Computed values

Hg₀.₂₅Mg₀.₇₅S₀.₇₅Se₀.₂₅/GaAs on GaAs(110) / HSE06 + SOC (remark: this method failed a lab check: barrier for electrons) / CBO (GaAs relative to Hg₀.₂₅Mg₀.₇₅S₀.₇₅Se₀.₂₅): 0.298 eV
In₀.₅₆₂₅Ga₀.₄₃₇₅As₀.₉₃₇₅P₀.₀₆₂₅/InP on InP(001) / HSE06 + SOC / CBO (InP relative to In₀.₅₆₂₅Ga₀.₄₃₇₅As₀.₉₃₇₅P₀.₀₆₂₅): 0.310 eV / VBO (In₀.₅₆₂₅Ga₀.₄₃₇₅As₀.₉₃₇₅P₀.₀₆₂₅ relative to InP): 0.415 eV / calculated energy gap of In₀.₅₆₂₅Ga₀.₄₃₇₅As₀.₉₃₇₅P₀.₀₆₂₅: 0.659 eV / calculated energy gap of InP: 1.38 eV
CdZnO (Cd fraction 0.125)/ZnO on Cd₀.₁₈₇₅Zn₀.₈₁₂₅O(0001) / HSE06 + SOC / CBO (ZnO relative to Cd₀.₁₂₅Zn₀.₈₇₅O): 0.254 eV / calculated energy gap of Cd₀.₁₂₅Zn₀.₈₇₅O: 2.15 eV / calculated energy gap of ZnO: 2.47 eV
GaAs0.5Sb0.5/In0.25Ga0.75As on InP(001) / HSE06 + SOC / CBO (In₀.₂₅Ga₀.₇₅As relative to GaAs₀.₅Sb₀.₅): -0.398 eV / VBO (GaAs₀.₅Sb₀.₅ relative to In₀.₂₅Ga₀.₇₅As): 0.265 eV / calculated energy gap of GaAs₀.₅Sb₀.₅: 0.741 eV / calculated energy gap of In₀.₂₅Ga₀.₇₅As: 0.609 eV